DFT results

strontium carbonate (space group R3m, #160); MACE-MPA-0 (machine-learned potential); conventional cell volume (hexagonal axes): 205.0 Å³; number of formula units Z: 3
InAl3As3Bi (space group P3m1); LAK; unit cell volume: 220.3 Å³; number of formula units Z: 1